ZnSiAs2 in R3m, no. 160 by DFT (r2SCAN) → distance to the convex hull 110 meV atom⁻¹, E_coh per atom 3.14 eV per atom, density of states at the Fermi level 0.09 per eV per atom, unrenormalised electronic heat capacity coefficient 0.88 mJ/(mol K²), density ρ 4.64 g/cm3 [measured: ZnSiAs2 (chalcopyrite, I-42d): density 4.7 g/cm³]
PdAu2 in Fmmm, no. 69 by PBEsol+DMFT → Sommerfeld parameter γ 2.001 mJ/(mol K²)
Li2AgIrCl8 in P-1 by DFT (r2SCAN) → distance to the convex hull 24 meV atom⁻¹, E_coh per atom 3.03 eV per atom, density of states at the Fermi level 0.49 per eV per atom, unrenormalised electronic heat capacity coefficient 14.0 mJ/(mol K²), density ρ 3.61 g/cm3, ΔE_f with SOC -1.077 eV per atom
SrZn(OH)4·H2O in P-1, no. 2 by DFT (r2SCAN) → C_V,m at 50 K 36 J/(mol K), C_V,m at 100 K 84 J/(mol K), C_V,m at 200 K 148 J/(mol K), C_V,m at 298 K 187 J/(mol K), C_V,m at 600 K 240 J/(mol K), C_V,m at 1000 K 269 J/(mol K)
Ba2CaSn2 in C2/m, no. 12 by DFT (r2SCAN) → distance to the convex hull 71 meV atom⁻¹, E_coh per atom 3.30 eV per atom, density of states at the Fermi level 0.08 per eV per atom, unrenormalised electronic heat capacity coefficient 0.90 mJ/(mol K²), density ρ 4.65 g/cm3, ΔE_f with SOC -0.765 eV per atom
Ti6C2O in P42/mnm, (001) surface, 4.6 Å film by PBEsol+DMFT → Sommerfeld parameter γ 31.905 mJ/(mol K²)
MgAl2SiN4 in Pmn21, no. 31 by PBEsol, harmonic → PBEsol first phonon gap edge ratio (upper/lower, 1 if gapless) 1.02, ZPE (PBEsol) 96.0 meV atom⁻¹, S_vib (298 K, PBEsol) 87.2 J/(mol K)
Mg4Cu2In3 in C2/m, no. 12 by DFT (r2SCAN) → distance to the convex hull 52 meV atom⁻¹, E_coh per atom 2.51 eV per atom, density of states at the Fermi level 0.30 per eV per atom, unrenormalised electronic heat capacity coefficient 6.30 mJ/(mol K²), density ρ 5.24 g/cm3